Computed values

Task: estimate the r²SCAN result for Al₄Pt₃Pd (space group R3, #146).
Answer: elastic constant (C15) -2.4 GPa

Task: estimate the r²SCAN result for Lu2O3 (space group R-3c).
Answer: elastic constant (C11) 296 GPa, elastic constant (C12) 143 GPa, elastic constant (C13) 107 GPa, elastic constant (C33) 214 GPa, elastic constant (C44) 79.0 GPa and elastic constant (C14) 8.9 GPa

Q: What does r²SCAN give for Sn₃InSr₄ (space group Pmm2, #25)?
A: The elastic constant (C44) is 17.2 GPa, the elastic constant (C55) is 23.7 GPa and the elastic constant (C66) is 32.4 GPa.

Task: estimate the r²SCAN+rVV10 result for Te₂O₃F₂ (space group P1̄, #2).
Answer: elastic constant (C45) 1.6 GPa, elastic constant (C46) -6.9 GPa and elastic constant (C56) -5.3 GPa

Q: What does r²SCAN give for IrSbP (space group P2₁/c, #14)?
A: The elastic constant (C46) is -29.6 GPa.

Task: estimate the r²SCAN result for AgSr₂Ge₂ (space group C2/m, #12).
Answer: elastic constant (C44) 35.7 GPa, elastic constant (C55) 28.6 GPa, elastic constant (C66) 29.4 GPa, elastic constant (C15) -11.9 GPa, elastic constant (C25) -1.3 GPa and elastic constant (C35) -12.2 GPa

Q: What does r²SCAN give for Au₅Sr₄Ge₃ (space group Cm, #8)?
A: The elastic constant (C46) is -1.5 GPa.

Task: estimate the r²SCAN+U result for HfNiZnO₄ (space group Imma, #74).
Answer: elastic constant (C44) 83.0 GPa, elastic constant (C55) 69.8 GPa and elastic constant (C66) 51.8 GPa

Task: estimate the r²SCAN result for RhY₂SbO₇ (space group Imma, #74).
Answer: elastic constant (C44) 119 GPa, elastic constant (C55) 92.0 GPa and elastic constant (C66) 104 GPa

Q: What does r²SCAN give for Li₄P₂O₇ (space group P1̄, #2)?
A: The elastic constant (C24) is -5.8 GPa, the elastic constant (C25) is -0.9 GPa, the elastic constant (C26) is -3.7 GPa, the elastic constant (C34) is -12.6 GPa, the elastic constant (C35) is -2.5 GPa and the elastic constant (C36) is 4.8 GPa.

Q: What does r²SCAN give for InAu₆Zr₂ (space group C2/m, #12)?
A: The elastic constant (C46) is 3.6 GPa.

Task: estimate the r²SCAN+rVV10 result for CdBaOSe (space group P6₃mc, #186).
Answer: elastic constant (C11) 91.0 GPa, elastic constant (C12) 50.9 GPa, elastic constant (C13) 37.8 GPa, elastic constant (C33) 63.2 GPa and elastic constant (C44) 25.1 GPa

Q: What does r²SCAN+U give for Ba2Sm2Fe4O11 (space group Cmmm)?
A: The elastic constant (C11) is 269 GPa, the elastic constant (C12) is 97.0 GPa, the elastic constant (C13) is 135 GPa, the elastic constant (C22) is 257 GPa, the elastic constant (C23) is 96.4 GPa and the elastic constant (C33) is 264 GPa.

Task: estimate the r²SCAN result for Al₅Mn₂ (space group C2/m, #12).
Answer: elastic constant (C46) 5.3 GPa

Q: What does r²SCAN give for Ca7Ge3N2 (space group Cmmm)?
A: The elastic constant (C11) is 122 GPa, the elastic constant (C12) is 25.5 GPa, the elastic constant (C13) is 25.8 GPa, the elastic constant (C22) is 85.8 GPa, the elastic constant (C23) is 25.8 GPa and the elastic constant (C33) is 125 GPa.

Task: estimate the r²SCAN result for HfTi2NiCu2Al3 (space group Amm2).
Answer: elastic constant (C11) 202 GPa, elastic constant (C12) 113 GPa, elastic constant (C13) 112 GPa, elastic constant (C22) 237 GPa, elastic constant (C23) 88.8 GPa and elastic constant (C33) 229 GPa